{"formula": "ReTcCl8", "sg": "Pc", "xc": "r2SCAN+rVV10", "conventional cell volume [Å³]": 473.0, "number of atoms in the cell": 20}
{"formula": "TiVF6", "sg": "P-31c", "xc": "PBE", "cell volume (Z = 2) [Å³]": 208.0}
{"formula": "orthorhombic Cd3ZnO4", "sg": "Cmmm", "xc": "MACE-MPA-0 (machine-learned potential)", "cell volume V [Å³]": 204.7, "number of formula units Z": 2, "volume per atom [Å³]": 12.79}
{"formula": "tetragonal ErPtSb", "sg": "P4_2/mmc", "xc": "PET-OMat-S (machine-learned potential)", "unit cell volume (Z = 2) [Å³]": 147.0}
{"formula": "orthorhombic In4Al3Sb4As3", "sg": "Imm2", "xc": "r2SCAN", "unit-cell volume (Z = 2) [Å³]": 833.2, "volume per atom [Å³]": 29.76}
{"formula": "aluminum nitride", "xc": "PET-OMat-S (machine-learned potential)", "cell volume V [Å³]": 42.53, "number of formula units Z": 2, "volume per atom [Å³]": 10.63}
{"formula": "BaScTi5O3N5", "sg": "I4/mmm", "xc": "r2SCAN", "unit cell volume [Å³]": 685.2, "number of formula units Z": 4}
{"formula": "tetragonal Rh2AgIn", "sg": "P4/mmm", "xc": "r2SCAN", "cell volume [Å³]": 64.08, "number of formula units Z": 1}